Q: What does r2SCAN meta-GGA give for Sr5Zn3 in P4/mmm?
A: The resistivity ρ_a at room temperature is 27 μΩ-cm and the c-axis resistivity at room temperature is 26 μΩ-cm.